- Y2TaPt9 [P4/mmm]: DFT (r2SCAN) unit-cell volume (Z = 1) 199.8 Å³, volume per atom 16.65 Å³